formula & symmetry & case & theory & result \\
\hline
SnPb₂Se₂Te & P3̄m1 & under biaxial strain of +1.5% in the (101̄0) plane & r²SCAN & lowest optical phonon at the zone centre (negative if imaginary) -52.43 cm⁻¹ \\
Sr3Fe2O8 & C2/m & - & r²SCAN & energy above hull 59 meV/atom; cohesive energy 5.07 eV/atom; density 4.69 g/cm³ \\